Computed values

[PBEsol] monoclinic Hf2La2O7 (C2/m, no. 12): unit cell volume (Z = 2) = 390.7 Å³, volume per atom = 17.76 Å³
[r2SCAN] tetragonal Ba3Hf2O7 (I4/mmm, no. 139): unit cell volume = 379.7 Å³, number of formula units Z = 2
[r2SCAN+rVV10] tetragonal NdSb2Zn (P4/nmm, no. 129): unit cell volume = 203.0 Å³, number of formula units Z = 2
[PET-OMAD-S (machine-learned potential)] InGa5N6 (P31m): unit cell volume = 144.0 Å³, number of atoms in the cell = 12
[PBEsol] cubic Cl4K3Na (Pm-3m, no. 221): unit cell volume = 227.8 Å³, number of formula units Z = 1, volume per atom = 28.47 Å³
[rVV10] orthorhombic CdPb3SSe3 (Imm2, no. 44): unit cell volume = 450.4 Å³, number of atoms in the cell = 16
[MACE-MPA-0 (machine-learned potential)] tetragonal Hg4MgSTe4 (I-4m2, no. 119): unit cell volume = 690.0 Å³, number of atoms in the cell = 20, volume per atom = 34.50 Å³
[r2SCAN+SOC] rhombohedral AgGaMg2 (R3m, no. 160): unit cell volume (hexagonal axes, Z = 3) = 225.8 Å³, volume per atom = 18.82 Å³
[LDA] Nowotny–Juza AsLiZn: unit cell volume (12 atoms) = 196.5 Å³
[PET-OMAD-S (machine-learned potential)] orthorhombic BrFKRb (Pmmm, no. 47): unit cell volume (Z = 1) = 106.1 Å³, volume per atom = 26.52 Å³
[MACE-MPA-0 (machine-learned potential)] orthorhombic GaTi2Zn3 (Pmm2, no. 25): unit cell volume (Z = 1) = 91.16 Å³, volume per atom = 15.19 Å³
[r2SCAN] tetragonal Co4Ga3Ge (P4/mmm, no. 123) (remark: doubtful): unit cell volume (Z = 1) = 93.67 Å³
[SCAN+rVV10] cubic Cl6NaSmTl2 (Fm-3m, no. 225): unit cell volume = 1164 Å³, number of atoms in the cell = 40
[r2SCAN+rVV10] TiTaN2 (P63/mmc): unit cell volume = 80.00 Å³, number of atoms in the cell = 8
[r2SCAN] orthorhombic IrSi5Sr2 (Amm2, no. 38): unit cell volume = 318.7 Å³, number of atoms in the cell = 16
[LDA] trigonal KSTl (P3m1, no. 156): unit cell volume (3 atoms) = 86.99 Å³
[HSE06] monoclinic CaMoO4 (P2/c, no. 13): unit cell volume = 155.7 Å³, number of formula units Z = 2
[PET-OMAD-S (machine-learned potential)] cubic PbPdTi (F-43m, no. 216): unit cell volume = 242.4 Å³, number of atoms in the cell = 12
[SevenNet-l3i5 (machine-learned potential)] B1 CdO: unit cell volume = 109.7 Å³, number of formula units Z = 4, volume per atom = 13.71 Å³
[r2SCAN] orthorhombic Al4Si3 (Pmma, no. 51): unit cell volume = 500.9 Å³, number of formula units Z = 4
[r2SCAN+rVV10] tetragonal Ge3IrTh (I4mm, no. 107): unit cell volume (10 atoms) = 193.4 Å³
[r2SCAN] hexagonal Ru7W (P-6m2, no. 187): unit cell volume = 110.2 Å³, number of formula units Z = 1, volume per atom = 13.77 Å³
[SG4] monoclinic As4CdHgSr4 (Cm, no. 8): unit cell volume = 559.7 Å³, number of formula units Z = 2, volume per atom = 27.98 Å³
[r2SCAN] CaEuTi2N4 (Pmm2): unit cell volume = 108.9 Å³, number of atoms in the cell = 8, volume per atom = 13.61 Å³
[r2SCAN] VCu (P4/nmm): unit cell volume = 50.52 Å³, number of formula units Z = 2
[HSE06] monoclinic O5Sb2 (C2/c, no. 15): unit cell volume (Z = 4) = 321.4 Å³
[MACE-MPA-0 (machine-learned potential)] tetragonal AsIn3P2 (I-4m2, no. 119): unit cell volume = 331.4 Å³, number of atoms in the cell = 12
[r2SCAN+rVV10] orthorhombic ScTe5 (Cmcm, no. 63): unit cell volume = 805.2 Å³, number of formula units Z = 4, volume per atom = 33.55 Å³
[LDA] tetragonal CdSTe4Zn4 (I-4, no. 82): unit cell volume = 527.7 Å³, number of formula units Z = 2
[r2SCAN] monoclinic NiPS3 (C2/m, no. 12): unit cell volume (20 atoms) = 389.4 Å³
[r2SCAN] SrY2Zr6N9 (R-3m): unit cell volume (hexagonal axes, 54 atoms) = 705.2 Å³, volume per atom = 13.06 Å³
[r2SCAN] tetragonal AlGaLa6Zn4 (I4/mmm, no. 139): unit cell volume (24 atoms) = 641.9 Å³